Calculated properties

compound, symmetry, method, ħω_p [eV], √⟨v_F²⟩ [×10⁵ m/s], electrical resistivity times electron MFP [×10⁻¹⁶ Ω m²], min. plasma freq. [eV], maximum plasma frequency [eV], figure of merit ρλ along the optimal transport axis [×10⁻¹⁶ Ω m²]
La₆S₄Sn, Cmcm, r²SCAN+rVV10, 2.40, 3.22, 30.3, 1.78, 2.91, 23.4